the study of a defect in HSE06 (with r²SCAN's lattice and size correction) run on Ta2BaO6 (P-31m, #162), Mo_Ta defect finished: defect's donor level by HSE06, below the conduction-band bottom = 3.04 eV, defect's acceptor level by HSE06, above the valence-band top = 4.39 eV, defect's deepest level by HSE06, from the nearer band edge = 2.93 eV